Compound & Space group & Theory & Result \\
\hline
Mg$_{4}$Pt$_{3}$Zn & #123 & DFT (r2SCAN) & volume of the unit cell (8 atoms) 126.1 Å³ \\
WReSe4 & P21/m & optB88-vdW & volume of the unit cell 260.7 Å³; number of atoms in the cell 12; volume per atom 21.72 Å³ \\
titanium(IV) telluride & #186 & rVV10 & volume of the unit cell (Z = 2) 170.2 Å³ \\
Hf$_{5}$Ti$_{2}$N$_{3}$ & #166 & N12 & volume of the unit cell (hexagonal axes) 443.6 Å³; number of formula units Z 3 \\
nickel manganese titanium oxide NiMnTi2O6 & R3 & r²SCAN+U & volume of the unit cell (hexagonal axes) 315.3 Å³; number of atoms in the cell 30 \\
Y$_{8}$C$_{4}$I$_{5}$ & #10 & r²SCAN+rVV10 & volume of the unit cell 433.2 Å³; number of formula units Z 1; volume per atom 25.48 Å³ \\
Hf$_{3}$Sb$_{2}$ & #166 & DFT (r2SCAN) & volume of the unit cell (hexagonal axes) 722.7 Å³; number of atoms in the cell 30; volume per atom 24.09 Å³ \\
Sr2VO4F & P-1 & r²SCAN+rVV10 & volume of the unit cell (Z = 2) 241.4 Å³ \\